Simulation summary

Task: estimate the r2SCAN+SOC result for In2AlN3 (Cmc21, no. 36).
Answer: undoped carriers of each sign (900 K) 1.4e+16 per cm³

Q: What does r2SCAN+U+rVV10 give for Rb2MoCl6 (R-3m, no. 166)?
A: The calculated band gap is 1.25 eV.

Task: estimate the hybrid DFT (HSE06) result for an Al–La defect pair (Al_Hf–La_Hf) in monoclinic hafnia (P21/c, no. 14) (remark: the host may rearrange around Al_Hf–La_Hf(+1); a lower state of Al_Hf–La_Hf(+1) may be missing; the host may rearrange around Al_Hf(+1)).
Answer: binding energy (positive if they attract) (Al_Hf(+1) + La_Hf(0) → Al_Hf–La_Hf(+1)) 1.90 eV

Task: estimate the PET-OMat-S (machine-learned potential) result for δ-AuSn ((0001) biaxial strain, ε = -1.2%) (remark: without LO-TO splitting).
Answer: top optical phonon 146 cm-1

Task: estimate the DFT (r2SCAN) result for ScV4Mn5 (P4/mmm, no. 123).
Answer: magnetisation 0.38 T and spin polarisation at Fermi level -27 %

Q: What does DFT (r2SCAN) give for La8IrPt2C (P2/m, no. 10)?
A: The states at the Fermi level per eV per atom of its element (La 5d) is 1.04, the states at the Fermi level per eV per atom of its element (La 4f) is 0.096, the states at the Fermi level per eV per atom of its element (Ir 5d) is 0.19, the states at the Fermi level per eV per atom of its element (Pt 5d) is 0.10 and the states at the Fermi level per eV per atom of its element (C 2p) is 0.18.

Q: What does HSE06+D3(BJ) give for a two-dimensional crystal of NbVS5 (P21/m, no. 11) (number of layers: 2) (remark: doubtful: the k-mesh, or the interpolation on it, may be too coarse)?
A: The work function is 5.01 eV.

Q: What does r2SCAN+rVV10 give for Sr2AsH (P21/c)?
A: The bulk modulus is 38 GPa.

Q: What does DFT (r2SCAN) give for Ge2MoN4 (P63/mmc)?
A: The volume is 11.5 Å³/atom.

Task: estimate the DFT (r2SCAN) result for Ba2Pt7Al12 (P-6, no. 174).
Answer: mean Bader basin volume (Ba) 23.3 Å³, mean Bader basin volume (Pt) 33.7 Å³ and mean Bader basin volume (Al) 7.6 Å³

Q: What does r2SCAN+SOC give for conduction-band electrons in magnesium sulfate (Cmcm, no. 63)?
A: The highest power factor over relaxation time (300 K) is 3.0 ×10¹⁰ W/(m K² s), the highest power factor over relaxation time (600 K) is 8.2 ×10¹⁰ W/(m K² s) and the highest power factor over relaxation time (900 K) is 15 ×10¹⁰ W/(m K² s).

Q: What does r2SCAN+rVV10 give for amorphous Si57Al43 oxynitride with 10% N (remark: a learned potential made the glass)?
A: The electronic dielectric constant is 2.61 and the static dielectric constant is 6.09.